Simulation summary

ordered W<sub>0.5</sub>Mo<sub>0.5</sub>Ru<sub>3</sub> in P-3m1, no. 164, (10-10)-oriented surface, 9.4 Å thick film / DFT-r2SCAN / work function φ: 4.39 eV